Calculated properties

the ZnGa2O4(001) (spinel structure)/Ni(111) interface was studied in r2SCAN+rVV10 with HSE06 band edges, where its electron Schottky barrier equals 1.17 eV.
Within r2SCAN+rVV10 with HSE06 band edges, SrPd5(10-10) on a Si3Ge(210) [diamond structure (310)] substrate (remark: this method failed a lab check: a barrier's change between two metals on one substrate) is found to have an electron Schottky barrier of 0.587 eV and a hole Schottky barrier of 0.238 eV.